First-principles data

formula	symmetry	theory	computed band gap [eV]
Zr2S3Se	Fmm2	OFR2	0.00